| formula | symmetry | case | theory | result |
|---|---|---|---|---|
| Cu2CdSnS4 | Pmn21 | N on S's site, site 4b at 0.26 0.15 0.36 | r2SCAN with HSE06 band edges | unpaired-spin count for q = 0 1; unpaired-spin count for q = -1 0.00 |
| CaYCu2 | Amm2, No. 38 | - | DFT (r2SCAN) | shortest Cu–Cu distance 2.56 Å; shortest Y–Cu distance 2.89 Å; shortest Ca–Cu distance 2.98 Å |
| NaAlTe2 | Pmc21, No. 26 | - | hybrid DFT (HSE06) | calculated bandgap energy 1.97 eV |
| 1T-PtS2 | P-3m1, No. 164 | on the r2SCAN+rVV10 structure | G0W0@HSE06 | calculated smallest valence-to-conduction band separation at the same k-point 1.69 eV |
| CdCl2-type CdBr2 | - | at 300 K | r2SCAN+rVV10 | median speed of heat-carrying phonons along the highest-κ direction 1.4 km s⁻¹; median heat-carrier lifetime in the most thermally conductive direction 7.0 ps |
| Li3Fe2RhO6 | C2/m | - | r2SCAN+U | electron effective mass along the b axis 9.7 m_e; electron effective mass along [100] 9.8 m_e |
| Y4Rh3Zn | Pmmm, No. 47 | (0 1 1) facet, outermost layer a half layer of YZn, subsurface YRh | DFT (r2SCAN) | WF 3.23 eV |
| stannite-type Cu2ZnSiTe4 | - | - | r2SCAN+rVV10 | average QTAIM atomic volume of Cu 16.6 Å^3; average QTAIM atomic volume of Zn 17.1 Å^3; average QTAIM atomic volume of Si 17.3 Å^3; average QTAIM atomic volume of Te 35.5 Å^3 |
| SrCuScTe3 | P21/m, No. 11 | - | r2SCAN+rVV10 | 44 component of the elastic stiffness tensor in Voigt notation 23.8 GPa; 55 component of the elastic stiffness tensor in Voigt notation 20.5 GPa; 66 component of the elastic stiffness tensor in Voigt notation 37.9 GPa; 15 component of the elastic stiffness tensor in Voigt notation -2.9 GPa; 25 component of the elastic stiffness tensor in Voigt notation -2.1 GPa; 35 component of the elastic stiffness tensor in Voigt notation 4.3 GPa |
| Pd4Al3Ge | R3, No. 146 | - | DFT (r2SCAN) | real part of the dielectric function at 633 nm 3.0; imaginary part of the relative permittivity at 633 nm 29 |
| WTi2C2Si | P63/mmc, No. 194 | - | DFT (r2SCAN) | volume 12.0 Å³/atom |
| Sc5Cu | C2/m, No. 12 | - | DFT (r2SCAN) | 11 component of the elastic stiffness tensor in Voigt notation 114 GPa; 12 component of the elastic stiffness tensor in Voigt notation 36.8 GPa; 13 component of the elastic stiffness tensor in Voigt notation 32.7 GPa; 22 component of the elastic stiffness tensor in Voigt notation 116 GPa; 23 component of the elastic stiffness tensor in Voigt notation 41.7 GPa; 33 component of the elastic stiffness tensor in Voigt notation 97.8 GPa |
| NiW0.25Mo0.75O4 | P2/c | random alloy | r2SCAN+U | ΔEf -1.79 eV/atom |
| TiNiGe | Pnma | - | DFT (r2SCAN) | calculated bandgap energy 0.00 eV |
| BaTiF5 | C2/c, No. 15 | - | r2SCAN+U | E above hull 37 meV atom⁻¹; density 3.58 g/cm3 |
| Cu3WO6 | Pa-3 | - | DFT (r2SCAN) | mean onsite force constant of the copper atoms 177 N/m; mean onsite force constant of the tungsten atoms 727 N/m; mean onsite force constant of the oxygen atoms 232 N/m |